crystal & symmetry & case & functional & E$_{ads}$ of H$_{2}$O (r2SCAN) [eV] & E$_{ads}$ of NH$_{3}$ (r2SCAN) [eV] & r2SCAN adsorption energy difference (H$_{2}$O minus NH$_{3}$) [eV] \\
\hline
BaRuP & P4/nmm & (001)-oriented surface & DFT (r2SCAN) & -0.70 & -0.54 & -0.153 \\